Calculated properties

With GGA-PBEsol, we obtain for Sc2IrCo in Fm-3m a total spin moment of 0.20 μB/formula unit.
With r²SCAN, we obtain for LuThPt in Fmmm a total spin moment of 0.26 μB/formula unit.
With r²SCAN, we obtain for Ca3RhFeO6 in R-3c a total spin moment of 0.00 μB/formula unit.
With GGA-PBE, we obtain for TiVO4 in I-4m2 a total spin moment of 1.00 μB/formula unit.
Calculations on B4ON3F in Pnma with r2SCAN+rVV10 yield a total spin moment of 0.00 μB/formula unit.
With r²SCAN, we obtain for La3Lu in I4/mmm a total spin moment of 0.00 μB/formula unit.
Calculations on TiTcO4 in P21/c with r²SCAN yield a total spin moment of 0.00 μB/formula unit.
With r²SCAN, we obtain for TiMo2C2 in P-3m1 a total spin moment of 0.00 μB/formula unit.
With r²SCAN, we obtain for VMn3Co4 in Im-3m a total spin moment of 13.88 μB/formula unit.
Calculations on C38-type manganese aluminum germanide with GGA-PBEsol yield a total spin moment of 1.77 μB/formula unit.
With GGA-PBEsol, we obtain for Fe2TeSe6 in P42/mnm (remark: another spin order may be lower) a total spin moment of 3.58 μB/formula unit.
Calculations on SrCuCl4 in I4/mcm with r²SCAN (remark: not the ground state) yield a total spin moment of 1.00 μB/formula unit.